Computed values

- cubic RhPS in P213, at T = 600 K: r²SCAN median mean free path Λ of thermal energy carriers 87 nm, median speed of heat-carrying phonons 3.9 km/s, median phonon lifetime (heat-carrying modes) 17 ps
- orthorhombic BaAl4O7 in Pmn21, at T = 600 K: r²SCAN median mean free path Λ of thermal energy carriers 1.3 nm, median speed of heat-carrying phonons 2.1 km/s, median phonon lifetime (heat-carrying modes) 0.67 ps
- SrTiTeO6 in P-31c, at 600 K: r²SCAN median mean free path Λ of thermal energy carriers 12 nm, median speed of heat-carrying phonons 2.9 km/s, median phonon lifetime (heat-carrying modes) 4.1 ps
- hexagonal NaNd3GeS7 in P63, at T = 600 K: r²SCAN median mean free path Λ of thermal energy carriers 20 nm, median speed of heat-carrying phonons 2.6 km/s, median phonon lifetime (heat-carrying modes) 6.6 ps
- triclinic La3AlCrSe7 in P1, at T = 300 K: r2SCAN+rVV10 median mean free path Λ of thermal energy carriers 15 nm, median speed of heat-carrying phonons 1.9 km/s, median phonon lifetime (heat-carrying modes) 7.1 ps
- Sr5Bi2O2 in P4/mmm, at 300 K: r2SCAN+rVV10 median mean free path Λ of thermal energy carriers 11 nm, median speed of heat-carrying phonons 1.9 km/s, median phonon lifetime (heat-carrying modes) 8.0 ps
- orthorhombic ErAsSe in Pnma, at T = 600 K: r²SCAN median mean free path Λ of thermal energy carriers 7.9 nm, median speed of heat-carrying phonons 2.0 km/s, median phonon lifetime (heat-carrying modes) 4.3 ps
- rhombohedral Ba2MnTiO6 in R-3m, at T = 300 K: r2SCAN+U median mean free path Λ of thermal energy carriers 45 nm, median speed of heat-carrying phonons 3.1 km/s, median phonon lifetime (heat-carrying modes) 13 ps
- Mn5CrO12 in C2/m, at 300 K: r2SCAN+U+rVV10 median mean free path Λ of thermal energy carriers 61 nm, median speed of heat-carrying phonons 5.2 km/s, median phonon lifetime (heat-carrying modes) 10 ps
- tetragonal Mg30NiVO32 in P4/mmm, at T = 600 K: r2SCAN+U median mean free path Λ of thermal energy carriers 110 nm, median speed of heat-carrying phonons 6.2 km/s, median phonon lifetime (heat-carrying modes) 20 ps
- monoclinic Co(IO3)2 in P21, at T = 600 K: r²SCAN median mean free path Λ of thermal energy carriers 9.0 nm, median speed of heat-carrying phonons 2.2 km/s, median phonon lifetime (heat-carrying modes) 4.0 ps
- hexagonal Y3CuGeSe7 in P63, at T = 600 K: r²SCAN median mean free path Λ of thermal energy carriers 12 nm, median speed of heat-carrying phonons 2.2 km/s, median phonon lifetime (heat-carrying modes) 4.6 ps
- cubic Nd3Au3Sb4 in I-43d, at T = 600 K: r2SCAN+rVV10 median mean free path Λ of thermal energy carriers 27 nm, median speed of heat-carrying phonons 1.9 km/s, median phonon lifetime (heat-carrying modes) 10 ps
- gamma′-Cu3Al, at T = 600 K: r²SCAN median mean free path Λ of thermal energy carriers 8.3 nm, median speed of heat-carrying phonons 2.6 km/s, median phonon lifetime (heat-carrying modes) 3.0 ps
- orthorhombic ZnAlON in Pmc21, at T = 300 K: r²SCAN median mean free path Λ of thermal energy carriers 180 nm, median speed of heat-carrying phonons 4.0 km/s, median phonon lifetime (heat-carrying modes) 46 ps
- La2FeGeO6 in P-1, at 300 K: r2SCAN+U median mean free path Λ of thermal energy carriers 4.3 nm, median speed of heat-carrying phonons 2.5 km/s, median phonon lifetime (heat-carrying modes) 2.1 ps
- orthorhombic K2Zn4Mn2Si4O15 in Imm2, at T = 300 K: r2SCAN+U median mean free path Λ of thermal energy carriers 15 nm, median speed of heat-carrying phonons 2.7 km/s, median phonon lifetime (heat-carrying modes) 4.8 ps
- trigonal Ge2Sb2Se5 in P-3m1, at T = 300 K: r2SCAN+rVV10 median mean free path Λ of thermal energy carriers 6.3 nm, median speed of heat-carrying phonons 1.4 km/s, median phonon lifetime (heat-carrying modes) 4.8 ps
- defect chalcopyrite ZnGa2S4 in I-4, at T = 600 K: r²SCAN median mean free path Λ of thermal energy carriers 80 nm, median speed of heat-carrying phonons 2.9 km/s, median phonon lifetime (heat-carrying modes) 25 ps
- cubic Dy2CdTe4 in Fd-3m, at T = 300 K: r2SCAN+rVV10 median mean free path Λ of thermal energy carriers 97 nm, median speed of heat-carrying phonons 1.4 km/s, median phonon lifetime (heat-carrying modes) 61 ps
- monoclinic KCr5S8 in C2/m, at T = 300 K: r²SCAN median mean free path Λ of thermal energy carriers 11 nm, median speed of heat-carrying phonons 2.6 km/s, median phonon lifetime (heat-carrying modes) 4.8 ps
- rhombohedral Ba3Ga(BO3)3 in R-3, at T = 600 K: r²SCAN median mean free path Λ of thermal energy carriers 23 nm, median speed of heat-carrying phonons 2.9 km/s, median phonon lifetime (heat-carrying modes) 6.2 ps
- SrSb2O4 in C2/m, at 600 K: r2SCAN+rVV10 median mean free path Λ of thermal energy carriers 9.5 nm, median speed of heat-carrying phonons 2.2 km/s, median phonon lifetime (heat-carrying modes) 3.8 ps
- cubic TaFeRuGa in F-43m, at T = 300 K: r²SCAN median mean free path Λ of thermal energy carriers 44 nm, median speed of heat-carrying phonons 2.8 km/s, median phonon lifetime (heat-carrying modes) 16 ps